{"formula": "henmilite (Ca2Cu[B(OH)4]2(OH)4)", "sg": "P-1, triclinic", "xc": "r²SCAN", "remark": "has imaginary modes", "largest imaginary phonon frequency [1/cm]": -306, "max. phonon frequency [1/cm]": 3806, "zone-center wavenumber νLO of the highest longitudinal mode [1/cm]": 3806}